{"formula": "InHfTe2", "sg": "P-3m1", "xc": "r2SCAN+rVV10", "DOS(EF) [per eV per atom]": 0.36}
{"formula": "Mg3Sc2Y", "sg": "P4/mmm", "xc": "DFT (r2SCAN)", "DOS(EF) [per eV per atom]": 1.01}
{"formula": "hexagonal tantalum disilicide", "xc": "DFT (r2SCAN)", "DOS(EF) [per eV per atom]": 0.31}
{"formula": "La4SrTe5", "sg": "I4/mmm", "xc": "r2SCAN+rVV10", "DOS(EF) [per eV per atom]": 0.61}
{"formula": "Ba3Ag2Ge3", "sg": "Cmcm", "xc": "DFT (r2SCAN)", "DOS(EF) [per eV per atom]": 0.57}
{"formula": "Ca4Cu2Zn3", "sg": "C2/m", "xc": "DFT (r2SCAN)", "DOS(EF) [per eV per atom]": 0.51}
{"formula": "Mg3IrGa3", "sg": "C2/m", "xc": "DFT (r2SCAN)", "DOS(EF) [per eV per atom]": 0.34}
{"formula": "Zn3AgY4", "sg": "P4/mmm", "xc": "DFT (r2SCAN)", "DOS(EF) [per eV per atom]": 0.84}
{"formula": "vanadium disulfide", "sg": "P63mc", "xc": "r2SCAN+rVV10", "DOS(EF) [per eV per atom]": 0.13}
{"formula": "AlY4", "sg": "I4/m", "xc": "DFT (r2SCAN)", "DOS(EF) [per eV per atom]": 0.76}
{"formula": "Cr2N", "sg": "P-31m", "xc": "DFT (r2SCAN)", "DOS(EF) [per eV per atom]": 0.42}
{"formula": "Fe2LaGe2", "sg": "I4/mmm", "xc": "DFT (r2SCAN)", "DOS(EF) [per eV per atom]": 0.55}
{"formula": "Y5In2O2", "sg": "Imma", "xc": "DFT (r2SCAN)", "DOS(EF) [per eV per atom]": 0.44}
{"formula": "Pt6Fe7", "sg": "R-3m", "xc": "DFT (r2SCAN)", "DOS(EF) [per eV per atom]": 0.52}
{"formula": "IrLa4", "sg": "Cmce", "xc": "DFT (r2SCAN)", "DOS(EF) [per eV per atom]": 0.99}
{"formula": "InZr3B", "sg": "Pm-3m", "xc": "DFT (r2SCAN)", "DOS(EF) [per eV per atom]": 0.55}